Simulation summary

At the DFT (r2SCAN) level, BaCO3 [P63mc] shows a density ρ of 4.33 g/cc, an energy relative to competing phases of 17 meV/atom and a cohesive energy of 6.07 eV atom⁻¹. In experiments on BaCO3 (Pnma), the density is 4.29 g/cm³ (293 K).
According to DFT (r2SCAN), BeCO3 [P4122] has a density ρ of 2.27 g/cc, an energy relative to competing phases of -50 meV/atom and a cohesive energy of 6.05 eV atom⁻¹.
At the DFT-PBEsol level, MgN2Sn [R-3m] shows a lowest optical-branch frequency at the BZ center (negative for an imaginary mode) of 189.9 cm^-1, a relative permittivity εr (electronic contribution, averaged over directions) of 6.661, a direction-averaged lattice contribution to the thermal conductivity at 300 K of 16.68 W m-1 K-1, a lattice thermal conductivity κ⊥ (normal to c) at 300 K of 18.18 W m-1 K-1, a c-axis κ_lat at 300 K of 13.70 W m-1 K-1 and an average κL at 300 K (isotopically pure) of 17.34 W m-1 K-1.
At the DFT (r2SCAN) level, Ca2O6TaY [P21/c] shows a density ρ of 5.67 g/cc, an energy relative to competing phases of 2 meV/atom and a cohesive energy of 6.80 eV atom⁻¹.